Computed values

| formula | space group | system | method | remark | result |
|---|---|---|---|---|---|
| orthorhombic cobalt monophosphide | Pnma | - | revPBE+D3 | - | elastic stiffness c33 373 GPa; elastic stiffness c44 133 GPa; elastic stiffness c66 148 GPa |
| monoclinic Ni2AlP | P2_1/c | (0 1 0) slab, 8.2 Å thick | DFT (LDA) | - | density of states within about 0.2 eV of the Fermi energy 0.535 states/eV per atom |
| a-HfO2-Lu2O3-La2O3-SiO2 (molar ratio 63.3:19:7.6:10.1) | - | - | r2SCAN with HSE06's shift | a learned potential made the glass | calculated Tauc bandgap E_g 5.671 eV; refractive index (633 nm) 2.003 |
| MgSc3Au2 | Pmc21 | In substituting for Mg, 1 in 4 | DFT (r2SCAN) | - | lattice constant a 4.658 Å; b-axis lattice constant 8.418 Å; cell parameter along the c axis 6.377 Å; average distance from the dopant site to its 13 nearest neighbors 3.199 Å; ΔV_atom/V_atom 0.042 % |